Simulation summary

Mg2NaCsAs2 in P4mm; LDA; volume of the conventional unit cell 163.2 Å³; number of atoms in the cell 6
RbNa3TiS4 in R3m; HSE06; cell volume V (hexagonal axes, Z = 3) 844.8 Å³; volume per atom 31.29 Å³
Sn2Ge2STe3 in R3m; r²SCAN; unit cell volume (hexagonal axes) 687.9 Å³; number of formula units Z 3
Al2Li3La in P6/mmm; SOGGA; unit-cell volume 121.7 Å³; number of atoms in the cell 6
niobium diphosphide (NbP2) in C2/m; r²SCAN; unit cell volume 192.6 Å³; number of atoms in the cell 12
AlGa2InP4 in Cm; PBEsol; cell volume V (16 atoms) 343.0 Å³; volume per atom 21.44 Å³
MgLi8Ge in R-3m; PBE; unit cell volume (hexagonal axes) 1071 Å³; number of formula units Z 6
InCu3 in Pm-3m; PET-MAD-S 1.6 (machine-learned potential); unit cell volume (4 atoms) 55.35 Å³